According to r²SCAN+U, Rh2O3(II)-type Fe2O3 in Pbcn, orthorhombic has a weak magnetisation μ0M of 1.5 mT.